Calculated properties

r²SCAN+U predicts that the (010) surface of HfVO4 (space group C2/m) (ending in HfVO4 over HfVO4, from the bulk band edges) has a valence band maximum below the vacuum level of 5.59 eV.

r²SCAN shifted to the HSE06 gap+SOC predicts that BiSrCsBr6 (space group P312) has a refractive index at 589 nm (E ⊥ c) of 1.98 and a real part of the refractive index for E ∥ c at 589 nm of 1.97.

DFT-PBEsol predicts that TaNbMn2Ni4 (space group P4/mmm) (+1% uniaxial strain along [001], other dimensions held) has a total magnetic moment per atom of 0.58 μ_B/atom.

r²SCAN+rVV10 predicts that RuNa2Br6 (space group P21/c) has a maximum integrated spin magnetization within an atomic sphere of 1.38 μB and a ΔE (lowest non-altermagnetic order minus lowest altermagnetic order) of -2.0 meV per magnetic atom.

DFT (r2SCAN) gives Ag3PS3 (space group R3c) a ΔE_hull of 66 meV per atom, a cohesive energy per atom of 3.14 eV/atom and a density ρ of 5.05 g/cm³.

r²SCAN+rVV10 gives Ba2Pt4InBi3 (space group P-4m2) a Bader partial charge averaged over Ba sites of 1.31 e, a Bader partial charge averaged over Pt sites of -1.03 e, a Bader partial charge averaged over In sites of 0.52 e and a Bader partial charge averaged over Bi sites of 0.33 e.

DFT (r2SCAN) predicts that the In0.7Er0.3O1.5/gallium nitride interface (remark: a learned potential made the glass) has an insulator density of 7.320 g/cm³ and an ion-clamped dielectric constant of the insulator of 4.140.

r²SCAN shifted to the HSE06 gap predicts that PdCu3Tl2F12 (space group C2) has a b-axis refractive index at 589 nm of 1.84, a refractive index at 589 nm in a direction 6° from the a axis of 1.86 and a refractive index approximately perpendicular to (001) at a wavelength of 589 nm of 2.05.

r²SCAN+rVV10 shifted to the HSE06 gap predicts that C2H10F10N2Np2 (space group C2/c) has an absorption threshold for vertical transitions at α = 1 μm⁻¹ of 3.91 eV, a calculated absorption onset relative to the band gap of 0.09 eV, an absorption threshold for vertical transitions at α = 10 μm⁻¹ of 6.67 eV, a direct contribution to the absorption coefficient at 589 nm of 0.00 per μm and a limiting efficiency of a 0.5-micrometre-thick solar cell based on the direct absorption spectrum of 0.1 %.

PBEsol+DMFT at 600 K, paramagnetic gives V3Ti4N8 (space group R-3m) (double counting: following, bands: pbesol, kelvin: 600) an Eg (DMFT, paramagnetic) of 0.0 eV.

r²SCAN+SOC predicts that Bi2CaBa3O9 (space group P-3m1) (remark: The undoped crystal's own electrons and holes change the coefficient by 10 μV/K or more up to 10¹⁹ per cm³ at 600 K and up to 10²⁰ at 900 K, and the second set's often at heavier doping and lower temperature too. Those values, of which some even have their sign reversed, hang on the gap, and on giving electrons and holes the same relaxation time. r2SCAN usually makes a gap too narrow. HSE06 gives these bands a gap of 1.38 eV) has an electrical conductivity per relaxation time σ/τ of the undoped material at 300 K of 0.00012 ×10¹⁸ per Ω m s, an electrical conductivity per relaxation time σ/τ of the undoped material at 600 K of 0.064 ×10¹⁸ per Ω m s and an electrical conductivity per relaxation time σ/τ of the undoped material at 900 K of 0.62 ×10¹⁸ per Ω m s.

DFT (r2SCAN) gives Sr2SiO3Cl2 (space group I4/m) a basal-plane hole effective mass of 24 m_0 and a c-axis hole effective mass of 2.4 m_0.

DFT (r2SCAN) gives RhLaSr3O6 (space group R-3c) (600 K) a cubic force at classical thermal amplitudes (% of harmonic) of 21, a percentage contribution of four-phonon processes to the scattering of heat-carrying phonons of 10 and a percentage contribution of tunneling to thermal conductivity of 27.

DFT (r2SCAN) predicts that TaSmO4 (space group P2/c) has a n(Sm 5d) per atom summed over filled states of 1.1, an occupied Sm 5d band centre relative to the VBM of -2.75 eV, a n(Ta 5d) per atom summed over filled states of 2.3, an occupied Ta 5d band centre relative to the VBM of -3.41 eV, a n(O 2p) per atom summed over filled states of 4.9 and an occupied O 2p band centre relative to the VBM of -2.08 eV.

DFT (r2SCAN) predicts that Na2Cd(PO4)F (space group Pnma) has a bulk/shear modulus ratio of 1.98, a longitudinal sound velocity of 5.64 km s⁻¹, a shear wave velocity of 3.10 km s⁻¹, an average sound velocity of 3.46 km s⁻¹, a Debye temperature of 443 K and a κL,min of 1.2 W/(m K).

DFT (r2SCAN) predicts that TlClO4 (space group Pnma) has a C11 of 28.6 GPa, a C12 of 22.8 GPa, a C13 of 12.1 GPa, a C22 of 29.5 GPa, a C23 of 13.1 GPa and a C33 of 34.5 GPa.